rhombohedral Ca-Rh-Pd compound Ca4RhPd2 in No. 166; DFT-r2SCAN; N_3d(EF) of Ca in states/(eV·Ca atom) 0.23; N_4d(EF) of Rh in states/(eV·Rh atom) 0.34; N_4d(EF) of Pd in states/(eV·Pd atom) 0.036
monoclinic Ag-Ga-Sn compound AgGaSn in No. 8; DFT-r2SCAN; N_4d(EF) of Ag in states/(eV·Ag atom) 0.058; N_4s(EF) of Ga in states/(eV·Ga atom) 0.10; N_4p(EF) of Ga in states/(eV·Ga atom) 0.24; N_5s(EF) of Sn in states/(eV·Sn atom) 0.077; N_5p(EF) of Sn in states/(eV·Sn atom) 0.41
tetragonal WMo2PtN (tungsten molybdenum platinum nitride) in No. 123; DFT-r2SCAN; N_5d(EF) of W in states/(eV·W atom) 0.72; N_4d(EF) of Mo in states/(eV·Mo atom) 0.97; N_5d(EF) of Pt in states/(eV·Pt atom) 0.35; N_2p(EF) of N in states/(eV·N atom) 0.12
rhombohedral Ba4Ru3NbO12 (barium ruthenium niobium oxide) in No. 166; DFT-r2SCAN; N_5d(EF) of Ba in states/(eV·Ba atom) 0.039; N_4d(EF) of Ru in states/(eV·Ru atom) 1.06; N_4d(EF) of Nb in states/(eV·Nb atom) 0.14; N_2p(EF) of O in states/(eV·O atom) 0.13
hexagonal MnPtGa in No. 194; DFT-r2SCAN; N_3d(EF) of Mn in states/(eV·Mn atom) 0.24; N_5d(EF) of Pt in states/(eV·Pt atom) 0.19; N_4s(EF) of Ga in states/(eV·Ga atom) 0.046; N_4p(EF) of Ga in states/(eV·Ga atom) 0.29
orthorhombic Ba-Co-Al compound BaCo2Al5 in No. 71; DFT-r2SCAN; N_5d(EF) of Ba in states/(eV·Ba atom) 0.43; N_3d(EF) of Co in states/(eV·Co atom) 0.83; N_3p(EF) of Al in states/(eV·Al atom) 0.27
trigonal Ca3Pd4Bi2As2 (calcium palladium bismuth arsenide) in No. 164; DFT-r2SCAN; N_3d(EF) of Ca in states/(eV·Ca atom) 0.15; N_4d(EF) of Pd in states/(eV·Pd atom) 0.15; N_6s(EF) of Bi in states/(eV·Bi atom) 0.016; N_6p(EF) of Bi in states/(eV·Bi atom) 0.54; N_4s(EF) of As in states/(eV·As atom) 0.009; N_4p(EF) of As in states/(eV·As atom) 0.22
monoclinic Sr-Ni-Zn compound Sr3Ni2Zn4 in No. 12; DFT-r2SCAN; N_4d(EF) of Sr in states/(eV·Sr atom) 0.61; N_3d(EF) of Ni in states/(eV·Ni atom) 0.48; N_3d(EF) of Zn in states/(eV·Zn atom) 0.008
orthorhombic Y-Ir-Ga compound YIrGa4 in No. 51; DFT-r2SCAN; N_4d(EF) of Y in states/(eV·Y atom) 0.57; N_5d(EF) of Ir in states/(eV·Ir atom) 0.23; N_4s(EF) of Ga in states/(eV·Ga atom) 0.059; N_4p(EF) of Ga in states/(eV·Ga atom) 0.15
hexagonal Sr-Ca-Zn compound Sr2CaZn6 in No. 191; DFT-r2SCAN; N_4d(EF) of Sr in states/(eV·Sr atom) 1.00; N_3d(EF) of Ca in states/(eV·Ca atom) 0.69; N_3d(EF) of Zn in states/(eV·Zn atom) 0.006
Sc2GaN in R-3m; DFT-r2SCAN; N_3d(EF) of Sc in states/(eV·Sc atom) 0.69; N_4s(EF) of Ga in states/(eV·Ga atom) 0.028; N_4p(EF) of Ga in states/(eV·Ga atom) 0.34; N_2p(EF) of N in states/(eV·N atom) 0.036
hexagonal La2Pd6Ge3 (lanthanum palladium germanide) in No. 189; DFT-r2SCAN; N_5d(EF) of La in states/(eV·La atom) 0.64; N_4f(EF) of La in states/(eV·La atom) 0.087; N_4d(EF) of Pd in states/(eV·Pd atom) 0.38; N_4s(EF) of Ge in states/(eV·Ge atom) 0.040; N_4p(EF) of Ge in states/(eV·Ge atom) 0.77
monoclinic Ti5TaN6 (titanium tantalum nitride) in No. 12; DFT-r2SCAN; N_3d(EF) of Ti in states/(eV·Ti atom) 0.78; N_5d(EF) of Ta in states/(eV·Ta atom) 0.45; N_2p(EF) of N in states/(eV·N atom) 0.11
monoclinic Sr-Pd-Al compound SrPd2Al8 in No. 12; DFT-r2SCAN; N_4d(EF) of Sr in states/(eV·Sr atom) 0.27; N_4d(EF) of Pd in states/(eV·Pd atom) 0.11; N_3p(EF) of Al in states/(eV·Al atom) 0.23
tetragonal GdTaSi (gadolinium tantalum silicide) in No. 129; DFT-r2SCAN; N_5d(EF) of Gd in states/(eV·Gd atom) 0.22; N_4f(EF) of Gd in states/(eV·Gd atom) 0.005; N_5d(EF) of Ta in states/(eV·Ta atom) 0.42; N_3p(EF) of Si in states/(eV·Si atom) 0.048
tetragonal Hf-Ti-Ag compound HfTi2Ag in No. 123; DFT-r2SCAN; N_5d(EF) of Hf in states/(eV·Hf atom) 0.24; N_3d(EF) of Ti in states/(eV·Ti atom) 0.99; N_4d(EF) of Ag in states/(eV·Ag atom) 0.040
orthorhombic Sr-Pd-Sn compound Sr4Pd3Sn in No. 25; DFT-r2SCAN; N_4d(EF) of Sr in states/(eV·Sr atom) 0.45; N_4d(EF) of Pd in states/(eV·Pd atom) 0.16; N_5s(EF) of Sn in states/(eV·Sn atom) 0.018; N_5p(EF) of Sn in states/(eV·Sn atom) 1.05
tetragonal Sr-Mg-In-Ga compound Sr2MgIn4Ga3 in No. 115; DFT-r2SCAN; N_4d(EF) of Sr in states/(eV·Sr atom) 0.21; N_5s(EF) of In in states/(eV·In atom) 0.052; N_5p(EF) of In in states/(eV·In atom) 0.22; N_4s(EF) of Ga in states/(eV·Ga atom) 0.035; N_4p(EF) of Ga in states/(eV·Ga atom) 0.16
CaYIn4O8 in R3m; DFT-r2SCAN; N_3d(EF) of Ca in states/(eV·Ca atom) 0.021; N_4d(EF) of Y in states/(eV·Y atom) 0.014; N_5s(EF) of In in states/(eV·In atom) 0.14; N_5p(EF) of In in states/(eV·In atom) 0.051; N_2p(EF) of O in states/(eV·O atom) 0.056
NiPt3Te8 in C2/m; r2SCAN+rVV10; N_3d(EF) of Ni in states/(eV·Ni atom) 0.55; N_5d(EF) of Pt in states/(eV·Pt atom) 0.19; N_5s(EF) of Te in states/(eV·Te atom) 0.023; N_5p(EF) of Te in states/(eV·Te atom) 0.35
Ta4Nb4Pd in I4/mmm; DFT-r2SCAN; N_5d(EF) of Ta in states/(eV·Ta atom) 0.66; N_4d(EF) of Nb in states/(eV·Nb atom) 0.73; N_4d(EF) of Pd in states/(eV·Pd atom) 0.14
hexagonal Ca-Au-Al compound CaAu6Al4 in No. 187; DFT-r2SCAN; N_3d(EF) of Ca in states/(eV·Ca atom) 0.40; N_5d(EF) of Au in states/(eV·Au atom) 0.088; N_3p(EF) of Al in states/(eV·Al atom) 0.35
orthorhombic Sr-Au-Sn compound Sr2Au2Sn3 in No. 63; DFT-r2SCAN; N_4d(EF) of Sr in states/(eV·Sr atom) 0.34; N_5d(EF) of Au in states/(eV·Au atom) 0.094; N_5s(EF) of Sn in states/(eV·Sn atom) 0.030; N_5p(EF) of Sn in states/(eV·Sn atom) 0.41
monoclinic Ti2FeP (titanium iron phosphide) in No. 11; DFT-r2SCAN; N_3d(EF) of Ti in states/(eV·Ti atom) 0.66; N_3d(EF) of Fe in states/(eV·Fe atom) 0.55; N_3p(EF) of P in states/(eV·P atom) 0.13